Simulation summary

Rb3TaS4 (space group Pnma)
functional: r²SCAN+rVV10
rms displacement of Rb along the a axis at 298 K: 0.157 Å
√⟨u_b²⟩ of Rb at 298 K: 0.196 Å
298 K rms displacement ⟨u_c²⟩^(1/2) of rubidium atoms: 0.161 Å
rms displacement of Ta along the a axis at 298 K: 0.114 Å
√⟨u_b²⟩ of Ta at 298 K: 0.139 Å
298 K rms displacement ⟨u_c²⟩^(1/2) of tantalum atoms: 0.116 Å

ZnNiFe4O8 (space group R3m, #160)
functional: r²SCAN+U
298 K rms displacement ⟨u_c²⟩^(1/2) of oxygen atoms: 0.075 Å
u_rms of O perpendicular to c at 298 K: 0.073 Å

CaHg2 (space group P6/mmm, #191)
functional: DFT (r2SCAN)
298 K rms displacement ⟨u_c²⟩^(1/2) of calcium atoms: 0.108 Å
u_rms of Ca perpendicular to c at 298 K: 0.145 Å
298 K rms displacement ⟨u_c²⟩^(1/2) of mercury atoms: 0.178 Å
u_rms of Hg perpendicular to c at 298 K: 0.125 Å

MoAl4 (space group Cm, #8)
functional: DFT (r2SCAN)
rms displacement of Mo along the a axis at 298 K: 0.054 Å
√⟨u_b²⟩ of Mo at 298 K: 0.057 Å
298 K rms displacement ⟨u_c²⟩^(1/2) of molybdenum atoms: 0.056 Å
rms displacement of Al along the a axis at 298 K: 0.084 Å
√⟨u_b²⟩ of Al at 298 K: 0.083 Å
298 K rms displacement ⟨u_c²⟩^(1/2) of aluminum atoms: 0.088 Å

LuSF (space group R-3m)
functional: DFT (r2SCAN)
298 K rms displacement ⟨u_c²⟩^(1/2) of lutetium atoms: 0.087 Å
u_rms of Lu perpendicular to c at 298 K: 0.077 Å
298 K rms displacement ⟨u_c²⟩^(1/2) of sulfur atoms: 0.076 Å
u_rms of S perpendicular to c at 298 K: 0.089 Å
298 K rms displacement ⟨u_c²⟩^(1/2) of fluorine atoms: 0.133 Å
u_rms of F perpendicular to c at 298 K: 0.087 Å

YCu2ScTe4 (space group P2/m, #10)
functional: r²SCAN+rVV10
rms displacement of Sc along the a axis at 298 K: 0.124 Å
√⟨u_b²⟩ of Sc at 298 K: 0.107 Å
298 K rms displacement ⟨u_c²⟩^(1/2) of scandium atoms: 0.111 Å
rms displacement of Te along the a axis at 298 K: 0.102 Å
√⟨u_b²⟩ of Te at 298 K: 0.103 Å
298 K rms displacement ⟨u_c²⟩^(1/2) of tellurium atoms: 0.109 Å

CoTeO4 (space group P2/m, #10)
functional: r²SCAN+U+rVV10
rms displacement of O along the a axis at 298 K: 0.110 Å
√⟨u_b²⟩ of O at 298 K: 0.075 Å
298 K rms displacement ⟨u_c²⟩^(1/2) of oxygen atoms: 0.082 Å

Cu2MnSiTe4 (space group I-42m, #121)
functional: r²SCAN+rVV10
298 K rms displacement ⟨u_c²⟩^(1/2) of tellurium atoms: 0.108 Å
u_rms of Te perpendicular to c at 298 K: 0.109 Å

IrCuAl2 (space group Cmme, #67)
functional: DFT (r2SCAN)
rms displacement of Ir along the a axis at 298 K: 0.062 Å
√⟨u_b²⟩ of Ir at 298 K: 0.055 Å
298 K rms displacement ⟨u_c²⟩^(1/2) of iridium atoms: 0.055 Å
rms displacement of Cu along the a axis at 298 K: 0.074 Å
√⟨u_b²⟩ of Cu at 298 K: 0.075 Å
298 K rms displacement ⟨u_c²⟩^(1/2) of copper atoms: 0.079 Å

SrMgTe2 (space group R-3m, #166)
functional: r²SCAN+rVV10
298 K rms displacement ⟨u_c²⟩^(1/2) of strontium atoms: 0.114 Å
u_rms of Sr perpendicular to c at 298 K: 0.108 Å
298 K rms displacement ⟨u_c²⟩^(1/2) of magnesium atoms: 0.134 Å
u_rms of Mg perpendicular to c at 298 K: 0.132 Å
298 K rms displacement ⟨u_c²⟩^(1/2) of tellurium atoms: 0.100 Å
u_rms of Te perpendicular to c at 298 K: 0.105 Å

Ca2CuZn2As3 (space group P6_3/mmc, #194)
functional: DFT (r2SCAN)
298 K rms displacement ⟨u_c²⟩^(1/2) of calcium atoms: 0.093 Å
u_rms of Ca perpendicular to c at 298 K: 0.097 Å
298 K rms displacement ⟨u_c²⟩^(1/2) of copper atoms: 0.116 Å
u_rms of Cu perpendicular to c at 298 K: 0.088 Å
298 K rms displacement ⟨u_c²⟩^(1/2) of zinc atoms: 0.110 Å
u_rms of Zn perpendicular to c at 298 K: 0.102 Å

Ca3Te2Se (space group Immm, #71)
functional: r²SCAN+rVV10
rms displacement of Se along the a axis at 298 K: 0.094 Å
√⟨u_b²⟩ of Se at 298 K: 0.105 Å
298 K rms displacement ⟨u_c²⟩^(1/2) of selenium atoms: 0.096 Å

TlBiS2 (space group R-3m)
functional: r²SCAN+rVV10
298 K rms displacement ⟨u_c²⟩^(1/2) of thallium atoms: 0.152 Å
u_rms of Tl perpendicular to c at 298 K: 0.152 Å
298 K rms displacement ⟨u_c²⟩^(1/2) of bismuth atoms: 0.117 Å
u_rms of Bi perpendicular to c at 298 K: 0.107 Å
298 K rms displacement ⟨u_c²⟩^(1/2) of sulfur atoms: 0.115 Å
u_rms of S perpendicular to c at 298 K: 0.113 Å

Ba3LaRhO6 (space group R-3c, #167)
functional: DFT (r2SCAN)
298 K rms displacement ⟨u_c²⟩^(1/2) of barium atoms: 0.082 Å
u_rms of Ba perpendicular to c at 298 K: 0.081 Å
298 K rms displacement ⟨u_c²⟩^(1/2) of lanthanum atoms: 0.064 Å
u_rms of La perpendicular to c at 298 K: 0.075 Å
298 K rms displacement ⟨u_c²⟩^(1/2) of rhodium atoms: 0.058 Å
u_rms of Rh perpendicular to c at 298 K: 0.064 Å

La2(CN2)3 (space group C2/m)
functional: DFT (r2SCAN)
rms displacement of N along the a axis at 298 K: 0.120 Å
√⟨u_b²⟩ of N at 298 K: 0.128 Å
298 K rms displacement ⟨u_c²⟩^(1/2) of nitrogen atoms: 0.082 Å

arsenopyrite-type FeAsTe
functional: DFT (r2SCAN)
rms displacement of Te along the a axis at 298 K: 0.061 Å
√⟨u_b²⟩ of Te at 298 K: 0.059 Å
298 K rms displacement ⟨u_c²⟩^(1/2) of tellurium atoms: 0.060 Å